DFT results

LiScNiSn (space group F-43m, no. 216) by r2SCAN => cell volume 248.6 Å³, number of formula units Z 4
Zr8Ru2N5 (space group P-3m1) by r2SCAN => unit cell volume 218.1 Å³, number of atoms in the cell 15, volume per atom 14.54 Å³